Simulation summary

Within GGA-PBE, hexagonal Y₂Ni₁₂As₇ (space group #174) is found to have a cell volume of 292.5 Å³ and a number of formula units Z of 1.

Within HSE06 hybrid DFT, hexagonal PdCuIn₂ (space group #187) is found to have a conventional cell volume of 73.47 Å³ and a number of formula units Z of 1.

tetragonal CaNi₄Sn₆ (space group #121) was studied in GGA-PBEsol, where its unit-cell volume (22 atoms) equals 420.5 Å³.

GeSe2 (space group P-3m1) was studied in optB86b-vdW, where its unit cell volume (3 atoms) equals 69.00 Å³ and its volume per atom equals 23.00 Å³.

tetragonal BeMg₃Te₄ (space group #115) was studied in r2SCAN meta-GGA, where its volume of the conventional unit cell equals 245.9 Å³ and its number of atoms in the cell equals 8.

WCo3Si4 (space group R3) was studied in GGA-PBEsol, where its cell volume V (hexagonal axes) equals 282.7 Å³ and its number of atoms in the cell equals 24.

Within r2SCAN+U, rhombohedral CeYAl₂O₆ (space group #155) is found to have a unit cell volume (hexagonal axes, 30 atoms) of 313.8 Å³.

Within optB86b-vdW, tetragonal AlPt (space group #123) is found to have a volume of the conventional unit cell of 29.13 Å³ and a number of atoms in the cell of 2.

Within PET-OMat-S (machine-learned potential), ZnCr2O4 (space group I41/amd) (remark: doubtful) is found to have a unit cell volume of 305.1 Å³ and a number of formula units Z of 4.

rhombohedral BeGePAs (space group #160) was studied in GGA-PBE, where its volume of the unit cell (hexagonal axes) equals 227.5 Å³ and its number of atoms in the cell equals 12.

Within WC, rhombohedral KNa₂Au₃SbP (space group #160) is found to have a unit-cell volume (hexagonal axes) of 591.1 Å³ and a number of formula units Z of 3.

orthorhombic Sc₃Bi₂S (space group #71) was studied in PET-OMAD-S (machine-learned potential), where its unit-cell volume (Z = 2) equals 276.4 Å³.

Within revPBE, In2GaSe3 (space group P-3m1) is found to have a conventional cell volume (6 atoms) of 153.9 Å³.

rhombohedral RbK₂Cu₃Sb₂ (space group #166) was studied in GGA-PBEsol, where its unit cell volume (hexagonal axes, Z = 3) equals 665.4 Å³ and its volume per atom equals 27.73 Å³.

triclinic Sr₄CoMn₂O₉ (space group #1) was studied in r2SCAN+U, where its conventional cell volume (48 atoms) equals 620.2 Å³.

orthorhombic In₅C₃ (space group #28) was studied in r2SCAN meta-GGA, where its conventional cell volume (64 atoms) equals 1297 Å³.